DFT results

Mo6Mn6C (Fd-3m) by r2SCAN => magnetic moment on the molybdenum atom -0.12 μB, magnetic moment on the carbon atom 0.06 μB
YRh2Bi (P4/mmm) by r2SCAN => magnetic moment on the rhodium atom 0.26 μB, magnetic moment on the bismuth atom 0.03 μB